Calculated properties

* WC-type MoN in P-6m2: rMS-RPBEl theoretical electronic band gap 0.00 eV; vs measured: MoN (phase not stated): band gap = 0 eV (a metal, no gap)